DFT results

According to r2SCAN+rVV10 with HSE06 band edges, monolayer GaS on PdTe2 (remark: this method failed a lab check: a barrier's change between two contacts, against spectra) has an electron barrier height of 1.114 eV and a hole barrier height of 2.161 eV.
At the r2SCAN+rVV10 with HSE06 band edges level, ZnTiO3(10−14) covered by Ga(010) shows an electron barrier height of 1.12 eV.
According to r2SCAN with HSE06 band edges, Ni2Ge/InAlP2(001) (remark: this method failed a lab check: a barrier's change between two contacts on one III–V crystal; this method failed a lab check: a barrier's change between two nitrides or other such compounds on Si or Ge) has an electron barrier height of 1.28 eV and a hole barrier height of 0.95 eV.
According to r2SCAN+rVV10 with HSE06 band edges, MgSiN2(010) covered by Ru(0001) has an electron barrier height of 3.02 eV.
At the r2SCAN+rVV10 with HSE06 band edges level, L12 ScRh3(100) on a NaCl-type NdN(100) substrate (remark: this method failed a lab check: a barrier's change between two metals on one substrate; 4f levels left out) shows an electron barrier height of -0.14 eV and a hole barrier height of 0.63 eV.
At the r2SCAN+rVV10 with HSE06 band edges level, tetragonal Zr3Si(100) on a rhombohedral RbLaO2(10-14) substrate (remark: this method failed a lab check: a barrier's change between two metals on one substrate) shows an electron barrier height of 0.35 eV and a hole barrier height of 4.40 eV.
At the r2SCAN+rVV10 with HSE06 band edges level, cubic LaCd(110) on a cubic Sc2O3(110) substrate (remark: this method failed a lab check: a barrier's change between two metals on one substrate) shows an electron barrier height of 1.19 eV and a hole barrier height of 4.49 eV.
At the r2SCAN+rVV10 with HSE06 band edges level, hexagonal TaSi2(0001) on a trigonal La2O3(0001) substrate (remark: this method failed a lab check: a barrier's change between two metals on one substrate) shows an electron barrier height of 1.67 eV and a hole barrier height of 3.60 eV.
At the r2SCAN+rVV10 with HSE06 band edges level, orthorhombic RuB2(001) on a monoclinic ZrO2(110) substrate (remark: this method failed a lab check: a barrier's change between two metals on one substrate) shows an electron barrier height of 1.89 eV and a hole barrier height of 3.32 eV.
At the r2SCAN with HSE06 band edges level, Hf2Ni/diamond(001) (remark: this method failed its lab check) shows an electron barrier height of 4.24 eV and a hole barrier height of 1.06 eV.
According to r2SCAN+rVV10 with HSE06 band edges, face-centered cubic Au(111) on a γ-Mg2GeO4(111) substrate (remark: this method failed a lab check: a barrier's change between two metals on one substrate) has an electron barrier height of 0.905 eV and a hole barrier height of 4.34 eV.
According to r2SCAN+rVV10 with HSE06 band edges, cubic Ir(110) on a trigonal La2O3(0001) substrate (remark: this method failed a lab check: a barrier's change between two metals on one substrate) has an electron barrier height of 2.71 eV and a hole barrier height of 2.57 eV.
At the r2SCAN+rVV10 with HSE06 band edges level, tetragonal WSi2(001) on an orthorhombic Pb2OClF(010) substrate (remark: this method failed a lab check: a barrier's change between two metals on one substrate) shows an electron barrier height of 0.799 eV and a hole barrier height of 2.54 eV.
At the r2SCAN+rVV10 with HSE06 band edges level, hexagonal Ru(10-10) on a monoclinic LaNbO4(110) substrate (remark: this method failed a lab check: a barrier's change between two metals on one substrate) shows an electron barrier height of 2.05 eV and a hole barrier height of 3.21 eV.
According to r2SCAN+rVV10 with HSE06 band edges, P63/mmc AuSn(10-10) on C2/c CaAl4O7(100) (remark: this method failed a lab check: a barrier's change between two metals on one substrate) has an electron barrier height of 2.58 eV and a hole barrier height of 3.30 eV.
At the r2SCAN+rVV10 with HSE06 band edges level, a TaN(100) contact to 1L-ZrSe2 (remark: this method failed a lab check: a barrier's change between two contacts, against spectra) shows an electron barrier height of 0.23 eV and a hole barrier height of 0.812 eV.